First-principles data

| Compound | Space group | Theory | Phonon-limited electron mean free path at 300 K [nm] | Phonon-limited electrical resistivity at 300 K [micro-ohm cm] |
|---|---|---|---|---|
| YCo3Ni2 | P6/mmm, hexagonal | phonons alone in PBEsol, with the spins held in order, at 300 K | 15.0 | 14.31 |